Computed values

At the r²SCAN+rVV10 level, CrTeSe4 [P2/m, No. 10] shows a hull distance of 13 meV/atom, a cohesive energy of 3.18 eV per atom, a density of states at the Fermi level of 0.27 per eV per atom, an unenhanced Sommerfeld coefficient γ of 3.78 mJ/(mol K²), a crystal density of 5.73 g/cm³ and a SOC-corrected formation energy of -0.336 eV per atom.
According to PBEsol+DMFT, Mg2NiAg (110) [Fm-3m, No. 225] (t_film = 6.7 Å) has a linear specific heat coefficient γ of 5.484 mJ/(mol K²).
At the r²SCAN+rVV10 level, laitakarite (Bi4Se3) [R-3m, No. 166] shows a hull distance of 5 meV/atom, a cohesive energy of 2.92 eV per atom, a density of states at the Fermi level of 0.04 per eV per atom, an unenhanced Sommerfeld coefficient γ of 0.77 mJ/(mol K²), a crystal density of 8.30 g/cm³ and a SOC-corrected formation energy of -0.256 eV per atom.
At the r2SCAN meta-GGA level, CaMnGe [P4/nmm, No. 129] shows an isochoric molar heat capacity at 50 K of 18.9 J/(mol K), an isochoric molar heat capacity at 100 K of 48.3 J/(mol K), an isochoric molar heat capacity at 200 K of 66.3 J/(mol K), an isochoric molar heat capacity at 298 K of 70.8 J/(mol K), an isochoric molar heat capacity at 600 K of 73.8 J/(mol K) and an isochoric molar heat capacity at 1000 K of 74.4 J/(mol K).
At the r²SCAN+rVV10 level, Cu2ZnGeTe3S [Cm, No. 8] shows an isochoric molar heat capacity at 50 K of 74.4 J/(mol K), an isochoric molar heat capacity at 100 K of 136.8 J/(mol K), an isochoric molar heat capacity at 200 K of 178.4 J/(mol K), an isochoric molar heat capacity at 298 K of 189.6 J/(mol K), an isochoric molar heat capacity at 600 K of 196.8 J/(mol K) and an isochoric molar heat capacity at 1000 K of 198.4 J/(mol K).
At the r2SCAN meta-GGA level, Ta2Nb3Mo3 [Immm, No. 71] shows a hull distance of 27 meV/atom, a cohesive energy of 6.62 eV per atom, a density of states at the Fermi level of 0.74 per eV per atom, an unenhanced Sommerfeld coefficient γ of 14.00 mJ/(mol K²), a crystal density of 11.33 g/cm³ and a SOC-corrected formation energy of -0.114 eV per atom.
At the PBEsol+DMFT level, a (100) thin film of Y2Pd2In (thickness: approx. 8 Å) shows a linear specific heat coefficient γ of 6.185 mJ/(mol K²).
According to PBEsol+DMFT, SrFeSn2Ge [I4mm] has a linear specific heat coefficient γ of 17.055 mJ/(mol K²).